DFT results

With PBEsol+DMFT, we obtain for Co6Ga4SnGe3 (C2) a largest lasting moment of a d shell in the paramagnet of 0.247 μB, a largest instantaneous moment of a d shell of 1.374 μB and a mass enhancement of the quasiparticles of 1.419. Calculations on RuPt (P4/mmm, no. 123) with PBEsol+DMFT yield a largest lasting moment of a d shell in the paramagnet of 0.231 μB, a largest instantaneous moment of a d shell of 1.607 μB and a mass enhancement of the quasiparticles of 1.190. Calculations on ZrCr2Se (Cmcm) with PBEsol+DMFT (remark: not the ground state) yield a largest lasting moment of a d shell in the paramagnet of 0.347 μB, a largest instantaneous moment of a d shell of 2.044 μB and a mass enhancement of the quasiparticles of 1.364. Calculations on CrRh4NiGa2 (P4/mmm, no. 123) with PBEsol+DMFT yield a largest lasting moment of a d shell in the paramagnet of 2.909 μB and a largest instantaneous moment of a d shell of 3.252 μB. Calculations on YMn2SnSi (I4mm, no. 107) (+1% [110] uniaxial strain) with PBEsol+DMFT yield a largest lasting moment of a d shell in the paramagnet of 2.348 μB and a largest instantaneous moment of a d shell of 2.864 μB. With PBEsol+DMFT, we obtain for the (100) face of Mn5Ge (Cmmm, no. 65) (film 5.6 angstroms in thickness) a largest lasting moment of a d shell in the paramagnet of 3.329 μB and a largest instantaneous moment of a d shell of 3.526 μB. With PBEsol+DMFT, we obtain for VMnPt4Al2 (P4mm) a largest lasting moment of a d shell in the paramagnet of 3.612 μB and a largest instantaneous moment of a d shell of 3.752 μB. Calculations on BaCaMn4As4 (Pm) (+2% biaxial strain in the (001) plane) with PBEsol+DMFT yield a largest lasting moment of a d shell in the paramagnet of 3.375 μB and a largest instantaneous moment of a d shell of 3.570 μB.